Simulation summary

- cubic pyrochlore calcium pyrotantalate: r2SCAN with spin–orbit coupling r2SCAN gap with the coupling 2.72 eV
- sodium orthogermanate (Na4GeO4) [P-1, no. 2]: r2SCAN with spin–orbit coupling r2SCAN gap with the coupling 3.58 eV
- C14H12AgN3O5 [P-1]: r2SCAN with spin–orbit coupling r2SCAN gap with the coupling 2.40 eV
- Ac1 Fe1 H6 Na1 [P3m1, no. 156]: r2SCAN with spin–orbit coupling r2SCAN gap with the coupling 1.23 eV